Computed values

A neutral missing Bi atom in a sheet of Bi2Sb2S3Te3 (20-atom supercell) was studied in r²SCAN, where its height between the outermost atoms equals 7.892 Å, its mean outward shift of the defect site's first shell of neighbours equals 0.127 Å and its largest shift of a host atom equals 0.572 Å.